* FeGaSi [Fddd]: r2SCAN meta-GGA bulk modulus 133 GPa
* MoPd4Pt4 [I4/mmm]: r2SCAN meta-GGA resistivity times mean free path along worst axis 10.7 ×10⁻¹⁶ Ω m²
* BaErAgSe3 [Cmcm]: r²SCAN+rVV10 and r²SCAN electron Frohlich coupling 1.78, electron polaron binding 39 meV, electron polaron mass 0.90 m_e, hole Frohlich coupling 1.61, hole polaron binding 35 meV, hole polaron mass 0.67 m_e
* AuGeSiP3 [Cm], at 300 K: r2SCAN meta-GGA (remark: metallic, and in good metals electrons carry most of the heat; the lattice part leaves out scattering by electrons, so may be too high) lattice thermal conductivity within one 100 nm grain (a) 1.8 W/(m K), lattice thermal conductivity within one 100 nm grain (b) 6.7 W/(m K), lattice thermal conductivity within one 100 nm grain (c) 1.7 W/(m K)
* Ta2MnRu3 [P4/mmm]: DFT (PBEsol) density 13.44 g/cm³, mean distance to the nearest neighbour 2.661 Å, lattice constant a 3.136 Å, lattice constant c 9.045 Å, mean distance from the Ta site to its 14 nearest neighbours 2.874 Å
* Cd5SnS4Te2 [P3m1]: vdW-DF3-opt1 formation energy -0.47 eV/atom
* V2Ni [Fmmm]: r2SCAN meta-GGA quadrupole coupling size (Ni) 3.33 MHz, highest NQR line (Ni) 1.67 MHz
* monazite-type LaVO4, at 600 K: r2SCAN meta-GGA frequency below which heat is carried in 100 nm grains (50%) 60 cm-1, frequency below which heat is carried in 100 nm grains (90%) 402 cm-1
* amorphous SiO2-La2O3-BaO (molar ratio 78.9:8.1:13): r²SCAN+rVV10 (remark: a learned potential made the glass) density 3.501 g/cm³, Young's modulus 63.697 GPa, mean coordination of the cations 4.841, mean bond length 2.029 Å, formation energy -3.159 eV/atom
* amorphous WO3-PbO-TeO2 (molar ratio 40:22:38): r²SCAN+rVV10 (remark: a learned potential made the glass) electronic dielectric constant 4.17, static dielectric constant 20.8
* CsHF [C2/m]: PBEsol+D4 (remark: doubtful) hole mass (harmonic mean over directions) 2.054 m_e
* 2H-AgAlO2, +1% uniaxial strain along [0001]: DFT (PBEsol) lowest optical phonon at the zone centre (negative if imaginary) 53.29 cm⁻¹, mean electronic relative permittivity 5.991, long-wavelength refractive index (mean over directions) 2.448, birefringence (extraordinary less ordinary index) -0.137